At the DFT-r2SCAN level, intermetallic Zr₄MnBi [Pnma] shows a volume of the conventional unit cell (24 atoms) of 529.7 Å³ and a volume per atom of 22.07 Å³. At the DFT-HSE06 level, K₂SCl₄Br₂ [I4/mmm] shows a volume of the conventional unit cell (18 atoms) of 508.7 Å³. According to PET-MAD-S 1.6 (machine-learned potential), In [Im-3m] has a volume of the conventional unit cell of 52.85 Å³, a number of atoms in the cell of 2 and a volume per atom of 26.42 Å³. According to r2SCAN+rVV10, Cd₃InSbTe₃ [R3m] has a volume of the conventional unit cell (hexagonal axes) of 834.2 Å³ and a number of formula units Z of 3. According to mBEEF, intermetallic Ti₄RhPd [P4/mmm] has a volume of the conventional unit cell (Z = 1) of 92.69 Å³. At the WC level, BaTeBr₆ [C2/m] shows a volume of the conventional unit cell of 530.7 Å³ and a number of atoms in the cell of 16. At the r2SCAN+rVV10 level, La₃YS₆ (lanthanum yttrium sulfide) [P2₁/m] shows a volume of the conventional unit cell of 481.4 Å³, a number of atoms in the cell of 20 and a volume per atom of 24.07 Å³. According to DFT-r2SCAN, intermetallic Ba₂Pt₅Hg [P2/m] has a volume of the conventional unit cell of 203.4 Å³, a number of formula units Z of 1 and a volume per atom of 25.42 Å³. According to r2SCAN+U, CsCuZnF₆ (cesium copper zinc fluoride) [Cm] has a volume of the conventional unit cell of 1079 Å³, a number of formula units Z of 8 and a volume per atom of 14.99 Å³. At the DFT-HSE06 level, AgPtAs (silver platinum arsenide) [F4̄3m] shows a volume of the conventional unit cell (12 atoms) of 229.8 Å³. At the DFT-PBEsol level, Na₂HgGeO₄ [Pmm2] shows a volume of the conventional unit cell of 95.49 Å³ and a number of atoms in the cell of 8. At the DFT-r2SCAN level, Al₅AsO₉ [Cmc2₁] shows a volume of the conventional unit cell of 681.6 Å³ and a number of formula units Z of 4. According to DFT-PBEsol, InGa₂AlAs₃N [Cm] has a volume of the conventional unit cell (16 atoms) of 328.7 Å³. At the DFT-r2SCAN level, Al₃SiCN₃ [Pm] shows a volume of the conventional unit cell of 83.09 Å³, a number of atoms in the cell of 8 and a volume per atom of 10.39 Å³. According to GFN1-xTB (tight binding), Ge₇Si₅ [P3m1] has a volume of the conventional unit cell (Z = 1) of 278.9 Å³. At the DFT-r2SCAN level, Ti4PdC2 [Cmcm] shows a volume of the conventional unit cell (28 atoms) of 364.8 Å³ and a volume per atom of 13.03 Å³. At the r2SCAN+rVV10 level, TlAgHg2S4 [Pmn21] shows a volume of the conventional unit cell (16 atoms) of 407.4 Å³. At the DFT-PBEsol level, Ti4CoGe3 [I4/mcm] shows a volume of the conventional unit cell of 465.2 Å³ and a number of formula units Z of 4. According to DFT-r2SCAN, Zr12TlInC6Te4 [P-6] has a volume of the conventional unit cell of 439.2 Å³ and a number of formula units Z of 1. According to r2SCAN+rVV10, K₃ScCl₆ (potassium scandium chloride) [P2₁/c] has a volume of the conventional unit cell of 1091 Å³ and a number of atoms in the cell of 40. According to DFT-r2SCAN, ordered CaHf₀.₅Zr₀.₅GeO₅ [P1̄] (remark: doubtful: the cells may differ in a second way, such as a distortion that only some of them made, so their differences needn't come from the stated change) has a volume of the conventional unit cell (16 atoms) of 211.6 Å³. According to DFT-r2SCAN, intermetallic W₃Ru [P2/m] has a volume of the conventional unit cell (Z = 1) of 61.81 Å³. According to EAM (force field), intermetallic CoNi₃Pt₄ [I4/mmm] has a volume of the conventional unit cell (Z = 2) of 202.9 Å³. According to SevenNet-0 (machine-learned potential), EuGa2Al2 [I4/mmm] has a volume of the conventional unit cell (10 atoms) of 204.3 Å³.